First-principles data

According to optB88-vdW, Mo2V in P-3m1 has a cell volume of 45.09 Å³ and a number of atoms in the cell of 3. At the r2SCAN+U level, Cs2Cu3ZrF12 in R-3m shows a cell volume (hexagonal axes) of 907.2 Å³ and a number of formula units Z of 3. According to DFT-PBE, FeMnLa in Imma has a cell volume (Z = 4) of 212.0 Å³. At the DFT (r2SCAN) level, Cr2CAs in P63/mmc shows a cell volume (Z = 2) of 95.52 Å³. At the DFT-PBEsol level, cubic PbTiO3 in Pm-3m shows a cell volume of 60.45 Å³ and a number of atoms in the cell of 5. According to DFT-PBEsol, TiHfCd2O6 in R3 has a cell volume (hexagonal axes, 30 atoms) of 357.0 Å³. At the DFT (LDA) level, MgCd2ZnTe4 in I-4 shows a cell volume of 501.4 Å³ and a number of formula units Z of 2. According to r2SCAN+rVV10, YLaSiS5 in P21/c has a cell volume of 678.1 Å³ and a number of formula units Z of 4. At the HISS+SOC level, LaPdSi2 in Cmcm shows a cell volume (16 atoms) of 310.0 Å³. At the DFT (r2SCAN) level, InAlCu4Sc6 in I4/mmm shows a cell volume of 438.8 Å³ and a number of atoms in the cell of 24. According to HSEsol, PdSr2N2 in Cmc21 has a cell volume of 311.4 Å³ and a number of formula units Z of 4. According to mBEEF, PbMgSr2S4 in P2/m has a cell volume of 201.3 Å³ and a number of formula units Z of 1. According to DFT (r2SCAN), Pu2MnCuO8 in Cmmm has a cell volume of 288.2 Å³ and a number of atoms in the cell of 24. At the DFT (r2SCAN) level, Sc2CaSrO5 in P4/mmm shows a cell volume (Z = 1) of 123.5 Å³ and a volume per atom of 13.72 Å³. At the r2SCAN+rVV10 level, Cd2Mg3Te5 in R3m shows a cell volume (hexagonal axes, 30 atoms) of 1017 Å³. According to DFT (r2SCAN), Ba2SnPbO6 in I4/m has a cell volume of 298.5 Å³ and a number of atoms in the cell of 20. At the DFT-PBEsol level, Mo2VNb in P4/mmm shows a cell volume of 60.78 Å³ and a number of atoms in the cell of 4. According to MACE-MPA-0 (machine-learned potential), W5N6 in P63/mcm has a cell volume (22 atoms) of 227.0 Å³ and a volume per atom of 10.32 Å³. At the r2SCAN+D3(BJ) level, C16H8F6O6S2 in P-1 shows a cell volume of 421.0 Å³ and a number of atoms in the cell of 38. At the DFT (LDA) level, Zn2HgCdSe3S in Pm shows a cell volume of 190.6 Å³, a number of atoms in the cell of 8 and a volume per atom of 23.82 Å³. According to PBEsol+D3(BJ), LaSF in P63/mmc has a cell volume (Z = 2) of 110.4 Å³. At the r2SCAN+SOC level, Cu6TiIr in P4/mmm shows a cell volume (Z = 1) of 100.4 Å³. At the DFT (r2SCAN) level, Pb6SnC7O21 in R3 shows a cell volume (hexagonal axes) of 1383 Å³ and a number of formula units Z of 3. At the PET-OMat-S (machine-learned potential) level, Sn4AuNi2 in R-3m shows a cell volume (hexagonal axes, 21 atoms) of 427.3 Å³. At the PET-OMat-S (machine-learned potential) level, Sb2TiScO6 in Pmm2 shows a cell volume of 141.1 Å³ and a number of atoms in the cell of 10. At the DFT-PBEsol level, NiPtAgCuAl4 in Pmm2 shows a cell volume (Z = 1) of 112.4 Å³. At the DFT-PBEsol level, ScCuZnAl in F-43m shows a cell volume of 240.1 Å³ and a number of formula units Z of 4. At the DFT-PBE level, Rb4Li2Y3H11 in I4mm shows a cell volume (40 atoms) of 795.2 Å³ and a volume per atom of 19.88 Å³. At the r2SCAN+rVV10 level, CsW3Se9 in P1 shows a cell volume of 348.0 Å³ and a number of atoms in the cell of 13. According to PET-OMat-S (machine-learned potential), PbCu2Te3 in Cm has a cell volume (Z = 2) of 364.2 Å³ and a volume per atom of 30.35 Å³. According to DFT (r2SCAN), ZrK2O3 in Cmcm has a cell volume of 430.6 Å³, a number of atoms in the cell of 24 and a volume per atom of 17.94 Å³. According to DFT-PBEsol, WVCN in P3m1 has a cell volume (Z = 1) of 37.73 Å³.